r²SCAN + SOC run on triclinic ZnAl2B28 (space group P1, triclinic) finished: valence-band spin splitting = 1 meV, conduction-band spin splitting = 2 meV
r²SCAN + SOC run on Ag4SBr2 (space group P21/m) finished: valence-band spin splitting = 0.00 meV, k-linear spin-splitting coefficient of the valence band = 0.00 eV Å, conduction-band spin splitting = 0.00 meV, conduction-band spin-splitting constant α = 0.00 eV Å
r²SCAN + SOC run on monoclinic C12H12AlCl2N (space group P21, monoclinic) finished: valence-band spin splitting = 0.00 meV, conduction-band spin splitting = 0.00 meV
r²SCAN + SOC run on rhombohedral Cs2Rb2CdP2 (space group R-3m, rhombohedral) finished: valence-band spin splitting = 0.00 meV, k-linear spin-splitting coefficient of the valence band = 0.00 eV Å, conduction-band spin splitting = 0.00 meV, conduction-band spin-splitting constant α = 0.00 eV Å
r²SCAN + SOC run on monoclinic C15H12N2O3 (space group P21, monoclinic) finished: valence-band spin splitting = 0.00 meV, conduction-band spin splitting = 0.00 meV
r²SCAN + SOC run on monoclinic C16H20N2O (space group C2, monoclinic) finished: valence-band spin splitting = 0.00 meV, conduction-band spin splitting = 0.00 meV
r²SCAN + SOC run on monoclinic Ag3AlSe3 (space group P21/c, monoclinic) finished: valence-band spin splitting = 0.00 meV, k-linear spin-splitting coefficient of the valence band = 0.00 eV Å, conduction-band spin splitting = 0.00 meV, conduction-band spin-splitting constant α = 0.00 eV Å
r²SCAN + SOC run on monoclinic KSeO2F (potassium fluoroselenite) (space group P21/m, monoclinic) finished: valence-band spin splitting = 0.00 meV, k-linear spin-splitting coefficient of the valence band = 0.00 eV Å, conduction-band spin splitting = 0.00 meV, conduction-band spin-splitting constant α = 0.00 eV Å
r²SCAN + SOC run on monoclinic KCO2N5 (space group P21/c, monoclinic) finished: valence-band spin splitting = 0.00 meV, k-linear spin-splitting coefficient of the valence band = 0.00 eV Å, conduction-band spin splitting = 0.00 meV, conduction-band spin-splitting constant α = 0.00 eV Å
r²SCAN + SOC run on trigonal CsPa(AsO4)2 (space group P-3m1, trigonal) finished: valence-band spin splitting = 0.00 meV, k-linear spin-splitting coefficient of the valence band = 0.00 eV Å, conduction-band spin splitting = 0.00 meV, conduction-band spin-splitting constant α = 0.00 eV Å
r²SCAN + SOC run on rhombohedral RbAl(SeO3)(SeO4) (space group R-3m, rhombohedral) finished: valence-band spin splitting = 0.00 meV, k-linear spin-splitting coefficient of the valence band = 0.00 eV Å, conduction-band spin splitting = 0.00 meV, conduction-band spin-splitting constant α = 0.00 eV Å
r²SCAN + SOC run on orthorhombic BaRh2O4 (space group Pmmn, orthorhombic) finished: valence-band spin splitting = 0.00 meV, k-linear spin-splitting coefficient of the valence band = 0.00 eV Å, conduction-band spin splitting = 0.00 meV, conduction-band spin-splitting constant α = 0.00 eV Å
r²SCAN + SOC run on tetragonal BaTaO2N (BTON) (space group P4mm, tetragonal) finished: valence-band spin splitting = 62 meV, conduction-band spin splitting = 0.00 meV, conduction-band spin-splitting constant α = 0.14 eV Å
r²SCAN + SOC run on Cs2ZnPdCl6 (space group I4/mmm) finished: valence-band spin splitting = 0.00 meV, k-linear spin-splitting coefficient of the valence band = 0.00 eV Å, conduction-band spin splitting = 0.00 meV, conduction-band spin-splitting constant α = 0.00 eV Å
r²SCAN + SOC run on Ba2AsI (space group R-3m) finished: valence-band spin splitting = 0.00 meV, k-linear spin-splitting coefficient of the valence band = 0.00 eV Å, conduction-band spin splitting = 0.00 meV, conduction-band spin-splitting constant α = 0.00 eV Å
r²SCAN + SOC run on orthorhombic CsCuBrCl (space group Cmcm, orthorhombic) finished: valence-band spin splitting = 0.00 meV, k-linear spin-splitting coefficient of the valence band = 0.00 eV Å, conduction-band spin splitting = 0.00 meV, conduction-band spin-splitting constant α = 0.00 eV Å